According to r2SCAN+rVV10, Li2PbSnCl8 (P-1) has a mean electron mass of 3.70 m_e.

According to r2SCAN+rVV10, LaSeF (lanthanum fluoroselenide) (P6_3/mmc, hexagonal) has a mean electron mass of 0.99 m_e.

At the r2SCAN meta-GGA level, Ba4SbTe2Br (I4/mmm) (remark: doubtful) shows a mean electron mass of 0.38 m_e.

At the MGGAC level, RbTlTe (R3m) shows a mean electron mass of 0.48 m_e.

At the r2SCAN meta-GGA level, HfZrO4 (hafnium zirconate) (P-4m2, tetragonal) ((001) in-plane biaxial strain of +2.4%) shows a mean electron mass of 0.84 m_e.

According to r2SCAN meta-GGA, Y2Ag3SbSe6 (C2/m, monoclinic) has a mean electron mass of 0.43 m_e.

At the DFT (PBEsol) level, Cs2LiAgThO4 (Cm) shows a mean electron mass of 0.65 m_e.

At the r2SCAN meta-GGA level, the barium lanthanum silver sulfide BaLaAgS3 (Cmcm, orthorhombic) shows a mean electron mass of 0.82 m_e.

According to r2SCAN meta-GGA, the yttrium aluminum oxide Y3AlO6 (R3, rhombohedral) (under 3 GPa) has a mean electron mass of 0.66 m_e.

At the r2SCAN+rVV10 level, AgIn5Se4S4 (P-42m, tetragonal) shows a mean electron mass of 0.17 m_e.

At the r2SCAN+rVV10 level, Bi2IrSe4Cl (C2/m, monoclinic) shows a mean electron mass of 0.30 m_e.

At the r2SCAN meta-GGA level, the lithium tantalum niobium oxide Li2TaNbO4 (P-6m2, hexagonal) shows a mean electron mass of 3.10 m_e.

At the r2SCAN meta-GGA level, Y2BiH3 (C2/m) shows a mean electron mass of 0.49 m_e.

According to TASK, B5P2AsSb2 (P1, triclinic) (ordered P1 structure with 56% unlike-atom pairs) has a mean electron mass of 0.28 m_e.

At the r2SCAN meta-GGA level, the calcium zirconium tungsten nitride Ca3Zr3WN8 (R-3m, rhombohedral) shows a mean electron mass of 0.38 m_e.

At the r2SCAN+rVV10 level, the sodium thallium silver iodide NaTl2AgI4 (P2/m, monoclinic) shows a mean electron mass of 0.40 m_e.

According to HSE06 hybrid DFT, SrSiCl6 (Fm-3m, cubic) has a mean electron mass of 0.47 m_e.

According to vdW-DF-cx, LiTiPdAl intermetallic (F-43m, cubic) has a mean electron mass of 1.86 m_e.

According to r2SCAN meta-GGA, Zn2Cd2SSe2Te (Amm2, orthorhombic) has a mean electron mass of 0.12 m_e.

According to r2SCAN meta-GGA, the lithium palladium fluoride Li2PdF6 (P4_2/mnm, tetragonal) has a mean electron mass of 2.80 m_e.

According to WC, NaBaAgHfS4 (I-4) has a mean electron mass of 1.03 m_e.

At the r2SCAN+rVV10 level, the lithium nickel bromide LiNiBr4 (I-4, tetragonal) (remark: not the ground state; doubtful: it relaxed to a cell whose proportions differ from the given one's by over 8%) shows a mean electron mass of 2.42 m_e.

According to r2SCAN meta-GGA, Pb2Te2O7 (Cm) has a mean electron mass of 0.86 m_e.

According to r2SCAN+rVV10, Hg(PF6)Br (P1) has a mean electron mass of 0.47 m_e.